First-principles data

Crystal; Space group; Functional; Result
C16H26O2S2; P-1; r2SCAN+rVV10; "number of electrons in occupied 2p states per C atom 3.0; centroid of the occupied C 2p PDOS (E_VBM = 0) -4.69 eV; number of electrons in occupied 1s states per H atom 0.7; centroid of the occupied H 1s PDOS (E_VBM = 0) -4.90 eV; number of electrons in occupied 2p states per O atom 4.8; centroid of the occupied O 2p PDOS (E_VBM = 0) -2.61 eV"
La2Pd4ZnSn3; No. 115; DFT-r2SCAN; "number of electrons in occupied 5d states per La atom 2.1; barycentre of the filled part of the La 5d band referenced to the Fermi energy -2.15 eV; number of electrons in occupied 4f states per La atom 0.1; barycentre of the filled part of the La 4f band referenced to the Fermi energy -1.72 eV; number of electrons in occupied 4d states per Pd atom 9.3; barycentre of the filled part of the Pd 4d band referenced to the Fermi energy -3.29 eV"
cubic quadruple perovskite PbMn7O12; -; r2SCAN+U; "number of electrons in occupied 6s states per Pb atom 1.9; barycentre of the filled part of the Pb 6s band referenced to the Fermi energy -6.02 eV; number of electrons in occupied 6p states per Pb atom 0.9; barycentre of the filled part of the Pb 6p band referenced to the Fermi energy -4.58 eV; number of electrons in occupied 3d states per Mn atom 4.9; barycentre of the filled part of the Mn 3d band referenced to the Fermi energy -4.53 eV"
La2IrGa12; No. 125; DFT-r2SCAN; "number of electrons in occupied 4s states per Ga atom 1.0; barycentre of the filled part of the Ga 4s band referenced to the Fermi energy -6.58 eV; number of electrons in occupied 4p states per Ga atom 2.0; barycentre of the filled part of the Ga 4p band referenced to the Fermi energy -3.54 eV"
Pd9Pt2Sb; No. 123; DFT-r2SCAN; "number of electrons in occupied 4d states per Pd atom 9.3; barycentre of the filled part of the Pd 4d band referenced to the Fermi energy -2.71 eV; number of electrons in occupied 5d states per Pt atom 9.0; barycentre of the filled part of the Pt 5d band referenced to the Fermi energy -2.81 eV; number of electrons in occupied 5s states per Sb atom 1.6; barycentre of the filled part of the Sb 5s band referenced to the Fermi energy -10.24 eV"
Fr4RbBr5; Immm; r2SCAN+rVV10; "number of electrons in occupied 4p states per Rb atom 6.0; centroid of the occupied Rb 4p PDOS (E_VBM = 0) -8.93 eV; number of electrons in occupied 4p states per Br atom 5.8; centroid of the occupied Br 4p PDOS (E_VBM = 0) -0.34 eV"
UBrF2; No. 63; r2SCAN+U; "number of electrons in occupied 6d states per U atom 1.0; centroid of the occupied U 6d PDOS (E_VBM = 0) -6.24 eV; number of electrons in occupied 5f states per U atom 3.2; centroid of the occupied U 5f PDOS (E_VBM = 0) -0.15 eV; number of electrons in occupied 4p states per Br atom 5.3; centroid of the occupied Br 4p PDOS (E_VBM = 0) -3.75 eV"
Sc4AsS3; No. 65; DFT-r2SCAN; "number of electrons in occupied 3p states per S atom 4.8; barycentre of the filled part of the S 3p band referenced to the Fermi energy -5.58 eV"